Calculated properties

- CoMn5V6 [#71]: r²SCAN Drude plasma frequency 3.40 eV, RMS Fermi velocity 3.31 ×10⁵ m/s, ρλ 15.7 ×10⁻¹⁶ Ω m², min. plasma freq. 3.27 eV, maximum plasma energy ħω_p 3.59 eV, ρ × λ (best axis) 14.2 ×10⁻¹⁶ Ω m²